Calculated properties

r²SCAN run on CaGe4O9 (space group C2) (remark: signs depend on the cell's orientation) finished: electro-optic coefficient r22 = -3.09 pm/V, electro-optic coefficient r61 = -1.74 pm/V, electro-optic coefficient r41 = 0.89 pm/V, electro-optic coefficient r32 = -0.87 pm/V, electro-optic coefficient r12 = -0.46 pm/V, electro-optic coefficient r63 = -0.33 pm/V
r²SCAN run on LaMoO₄Br (space group Pc) (remark: signs depend on the cell's orientation) finished: electro-optic coefficient r42 = 2.51 pm/V, electro-optic coefficient r33 = 1.36 pm/V, electro-optic coefficient r23 = 0.78 pm/V, electro-optic coefficient r13 = -0.41 pm/V, electro-optic coefficient r62 = -0.07 pm/V, electro-optic coefficient r21 = -0.06 pm/V
r2SCAN and r2SCAN+rVV10 run on InSbSe (space group Pm) (remark: signs depend on the cell's orientation) finished: electro-optic coefficient r33 = -3.28 pm/V, electro-optic coefficient r11 = 2.50 pm/V, electro-optic coefficient r62 = -1.42 pm/V, electro-optic coefficient r53 = -0.99 pm/V, electro-optic coefficient r21 = -0.97 pm/V, electro-optic coefficient r13 = -0.96 pm/V
r²SCAN run on Ba3ZnB5O10(PO4) (space group Pmn21) (remark: signs depend on the cell's orientation) finished: electro-optic coefficient r51 = -1.51 pm/V, electro-optic coefficient r13 = -0.63 pm/V, electro-optic coefficient r42 = 0.55 pm/V, electro-optic coefficient r33 = 0.23 pm/V, electro-optic coefficient r23 = 0.12 pm/V
r²SCAN run on LuScO3 (space group P63cm) (remark: signs depend on the cell's orientation) finished: electro-optic coefficient r33 = -1.96 pm/V, electro-optic coefficient r13 = 0.61 pm/V, electro-optic coefficient r51 = 0.57 pm/V
r²SCAN run on ZnBeS2 (space group Cm) (remark: signs depend on the cell's orientation) finished: electro-optic coefficient r51 = -0.40 pm/V, electro-optic coefficient r21 = 0.27 pm/V, electro-optic coefficient r62 = 0.27 pm/V, electro-optic coefficient r13 = -0.25 pm/V
r²SCAN run on MgCO3 (space group P321) (remark: signs depend on the cell's orientation) finished: electro-optic coefficient r11 = -0.45 pm/V, electro-optic coefficient r41 = 0.34 pm/V
r²SCAN run on Zn3In2O6 (space group R3m) (remark: signs depend on the cell's orientation) finished: electro-optic coefficient r33 = 7.04 pm/V, electro-optic coefficient r13 = 2.66 pm/V, electro-optic coefficient r51 = -0.65 pm/V, electro-optic coefficient r22 = 0.08 pm/V
r2SCAN and r2SCAN+rVV10 run on In2SnSe5 (space group P1) (remark: signs depend on the cell's orientation) finished: electro-optic coefficient r63 = 2.06 pm/V, electro-optic coefficient r42 = 1.71 pm/V, electro-optic coefficient r62 = -1.45 pm/V, electro-optic coefficient r33 = 0.53 pm/V, electro-optic coefficient r21 = 0.50 pm/V, electro-optic coefficient r12 = 0.02 pm/V
r²SCAN run on Mg₂CdZnO₄ (space group I4̄2m) (remark: signs depend on the cell's orientation) finished: electro-optic coefficient r41 = -2.32 pm/V, electro-optic coefficient r63 = -2.12 pm/V
r2SCAN and r2SCAN+rVV10 run on ordered Cd₀.₈₇₅Zn₀.₁₂₅Te (space group F4̄3m) (remark: signs depend on the cell's orientation) finished: electro-optic coefficient r41 = 5.30 pm/V
r²SCAN run on alpha-quartz GeO2 (space group P3121) (remark: signs depend on the cell's orientation) finished: electro-optic coefficient r11 = -0.98 pm/V, electro-optic coefficient r41 = 0.08 pm/V
r²SCAN run on Lu₃Y₁₃O₂₄ (space group P1) (remark: signs depend on the cell's orientation) finished: electro-optic coefficient r21 = -0.01 pm/V, electro-optic coefficient r52 = -0.01 pm/V, electro-optic coefficient r61 = 0.00 pm/V, electro-optic coefficient r31 = 0.00 pm/V, electro-optic coefficient r63 = 0.00 pm/V, electro-optic coefficient r42 = 0.00 pm/V